Calculated properties

La2Ni2Zn (Immm) / r²SCAN / total spin moment per formula unit: 0.00 μB
Al2TiLaO6 (P4/mmm) / SCAN (remark: another spin order may be lower) / total spin moment: 1.0 μB/formula unit
Al2Os (Fddd) / HSEsol / total magnetic moment: 0.00 μB per formula unit
CrTh2N3 (Immm) / GGA-PBEsol / total magnetic moment per formula unit: 0.00 μB
NiRb6Si2O8 (P-1) / r²SCAN+U / total spin moment per formula unit: 0.00 μB
Mn4GeSe2 (I4/mmm) / r²SCAN / magnetic moment per formula unit: 0.00 μB
ZrMg3Ca6Li2S12 (Cm) / r²SCAN+rVV10 / net moment: 0.00 μB/formula unit
BaTi(PO4)2 (C2/m) / r²SCAN+U / net magnetic moment: 0.00 μB per formula unit